Simulation summary

[PET-OMAD-S (machine-learned potential)] Mg2ScPd3 [P4/mmm]: softest optical mode frequency at q = 0 (negative if unstable) = 88.73 cm^-1